According to r2SCAN with HSE06 band edges, the point defect Nd_Mg in magnesium sulfide (space group R3m, #160) (site 3a at 0 0 0.22) (remark: further charges may be stable) has a unpaired electrons outside 4f shells (charge +1) of 0.00 and a unpaired electrons outside 4f shells (charge 0) of 1.